Ta<sub>3</sub>NbMo<sub>8</sub> [Immm]; r2SCAN; energy above hull: 1 meV/atom; cohesive energy: 6.44 eV/atom; states at Fermi level: 0.41 per eV per atom; unenhanced Sommerfeld coefficient: 11.6 mJ/(mol K²); density: 11.89 g/cm³; formation energy with spin-orbit coupling: -0.168 eV/atom
CaPtN [P4<sub>2</sub>/mmc]; r2SCAN; energy above hull: 0.0 meV/atom; cohesive energy: 5.03 eV/atom; states at Fermi level: 0.29 per eV per atom; unenhanced Sommerfeld coefficient: 2.07 mJ/(mol K²); density: 8.21 g/cm³; formation energy with spin-orbit coupling: -0.828 eV/atom